ZrSi5N8 [R-3m] / GFN1-xTB (tight binding) / unit cell volume (hexagonal axes) 398.3 Å³ / number of formula units Z 3
In₂AuPd [Fm3̄m] / DFT-PBEsol / unit cell volume (16 atoms) 292.5 Å³ / volume per atom 18.28 Å³
LiCd2InTe4 [I-42m] / r²SCAN+rVV10 / unit cell volume 537.3 Å³ / number of formula units Z 2
Cu₄AlTa [F4̄3m] / PET-OMat-S (machine-learned potential) / unit cell volume (24 atoms) 321.5 Å³
Cr₂WV₂ [R3̄m] / PET-OMat-S (machine-learned potential) / unit cell volume (hexagonal axes, Z = 3) 198.2 Å³
PdB [Fm-3m] / DFT (r2SCAN) / unit cell volume (8 atoms) 89.60 Å³
MnP₂ [P6/mmm] / PET-OMat-S (machine-learned potential) (remark: not the ground state) / unit cell volume (3 atoms) 41.48 Å³
Pt2Pb [I-42d] / r²SCAN+rVV10 / unit cell volume (Z = 4) 223.6 Å³
ordered Na₀.₅Li₀.₅S [P6₃/mmc] / DFT-PBEsol / unit cell volume 153.1 Å³ / number of atoms in the cell 8
Sc₅Sb₄Te [Immm] / MACE-MPA-0 (machine-learned potential) / unit cell volume (20 atoms) 512.9 Å³
Ti₂Hf₂CN₃ [P3m1] / SevenNet-l3i5 (machine-learned potential) / unit cell volume 88.18 Å³ / number of formula units Z 1
Al₃MnSc₂ [R3̄m] / DFT (r2SCAN) / unit cell volume (hexagonal axes, 18 atoms) 319.0 Å³ / volume per atom 17.72 Å³